DFT results

With PET-MAD-S 1.6 (machine-learned potential), we obtain for C15 NbCo2 (-2.4% uniaxial strain along [111]) an energy relative to the unstrained cell of 7.257 meV/atom and a uniaxial stress, positive in tension of -8.145 GPa.